Calculated properties

monoclinic CdAg2GeTe3Se in Cm, F replacing Se, in the growth limit that most favours this defect; r2SCAN+rVV10 with HSE06 band edges; formation energy with the Fermi level at midgap: 1.46 eV
cubic AuMgGe in F-43m; r²SCAN; average interband ε₂ between 800 and 2500 nm: 12
tetragonal Au2ZnO4 in I41/amd, at 600 kelvin; r²SCAN; cubic anharmonic force as a percentage of the harmonic force at classical thermal displacements: 22; % of heat-carrying phonon scattering from 4ph processes: 21; percentage of κ_lat carried by phonon coherences: 12
Y6InSi2Te3 in C2/m; r2SCAN+rVV10; n(Si 3p) per atom summed over filled states: 3.3; mean energy of the filled silicon 3p states measured from the Fermi level: -1.45 eV; n(Te 5s) per atom summed over filled states: 1.6; mean energy of the filled tellurium 5s states measured from the Fermi level: -11.89 eV; n(Te 5p) per atom summed over filled states: 4.5; mean energy of the filled tellurium 5p states measured from the Fermi level: -3.54 eV
monoclinic PrLiO2 in P21/c; r2SCAN shifted to the HSE06 gap; refractive index n_c at 589 nm: 1.99; index of refraction for 589 nm light polarized perpendicular to the bc-plane: 2.01; refractive index n along [010] at λ = 589 nm: 2.02
tetragonal Pd6ScY in P4/mmm; r²SCAN; optical reflectivity R at 450 nm: 66 %; optical reflectivity R at 550 nm: 55 %; optical reflectivity R at 633 nm: 48 %; optical reflectivity R at 650 nm: 47 %
Mg4Mn4Si3Ge in I4mm, +0.5% uniaxial strain along [110]; GGA-PBEsol (remark: not the ground state); total magnetic moment per atom: 0.56 Bohr magnetons per atom
rhombohedral Al6C3N2 in R-3m; r2SCAN+rVV10; total magnetic moment per atom: 0.00 Bohr magnetons per atom
tetragonal SnMgTm in I4/mmm; r2SCAN with spin–orbit coupling (remark: The undoped crystal's own electrons and holes change the coefficient by 10 μV/K or more up to 10²⁰ per cm³ at 300 K, up to 10²¹ at 600 K and up to 10²¹ at 900 K, and the second set's often at heavier doping and lower temperature too. Those values hang on the overlap, and on giving electrons and holes the same relaxation time. r2SCAN can close a real gap. In the DFT code and without spin-orbit coupling, HSE06 gives these bands no gap); thermoelectric power of the undoped crystal at 300 K with density-of-states scattering: 8 uV/K; thermoelectric power of the undoped crystal at 600 K with density-of-states scattering: 8 uV/K; thermoelectric power of the undoped crystal at 900 K with density-of-states scattering: 4 uV/K
orthorhombic IrAgNiCo in Pmm2, uniaxially strained by +1% along [010], zero transverse strain; SevenNet-l3i5 (machine-learned potential) (remark: without LO-TO splitting); highest optical phonon frequency at Γ: 258 1/cm
tetragonal iron disilicide (FeSi2) in P4/mmm, uniaxial strain ∥ [001]: -1%; LDA; DOS within ~0.2 eV of E_F: 0.376 states/eV per atom; Fermi-surface average of v_F: 2.357 10⁵ m/s; energy relative to the unstrained structure: 1.581 meV per atom; uniaxial stress (+ tensile, − compressive): -4.630 GPa
rhombohedral Ga4CuRu3 in R-3m, at 12 gigapascals; GGA-PBEsol; DOS within ~0.2 eV of E_F: 0.247 states/eV per atom